Calculated properties

Compound & Space group & Functional & Result \\
\hline
monoclinic GeSi7 & Cm & r2SCAN0 & unit-cell volume 323.6 Å³; number of formula units Z 2; volume per atom 20.22 Å³ \\
tetragonal HfZr2As4 & I-42d & mBEEF & volume of the unit cell 525.9 Å³; number of atoms in the cell 28; volume per atom 18.78 Å³ \\
rhombohedral YNaOS & R-3m & SevenNet-l3i5 (machine-learned potential) & cell volume V (hexagonal axes, Z = 6) 437.0 Å³ \\
rhombohedral Hg8S3Se5 & R3m & Stillinger-Weber (force field) & volume of the unit cell (hexagonal axes, 48 atoms) 1293 Å³ \\
cubic MgAuZn2 & Fm-3m & DFT (PBE) & unit cell volume 258.3 Å³; number of atoms in the cell 16; volume per atom 16.14 Å³ \\
orthorhombic CdHgH2F2 & Cmmm & PBE+D3(BJ) & cell volume V (12 atoms) 173.1 Å³ \\
orthorhombic In3AlSbN3 & Pmm2 & PET-OMAD-S (machine-learned potential) & unit cell volume (Z = 1) 142.4 Å³; volume per atom 17.81 Å³ \\
KRbAl2Si2 & P4mm & r2SCAN meta-GGA & volume of the unit cell (6 atoms) 157.0 Å³; volume per atom 26.17 Å³ \\